DFT results

formula  symmetry  functional  remark  magnetic moment per formula unit [μB]
Th$_3$PbSi$_4$O$_{16}$  P1, no. 1  r2SCAN+rVV10  -  0.00
Rh$_3$Th  Pm-3m, no. 221  DFT (PBE)  -  0.00
RbNiCl3  P63/mmc  rev-vdW-DF2+U  other calculations of this phase find no net moment  2.0
NiCaLiF$_6$  C2/c, no. 15  r2SCAN+U  the magnetic order is undecided  1.00
FeBaCsO$_3$  Cmce, no. 64  PBE+U  -  0.00
HfAs  P6$_3$/mmc, no. 194  DFT (PBEsol)  -  0.00
Zn$_2$Tb$_3$  I4/mmm, no. 139  r2SCAN+rVV10  4f moments left out  0.00
RbBF$_4$  I-4, no. 82  HSE06 hybrid DFT  -  0.00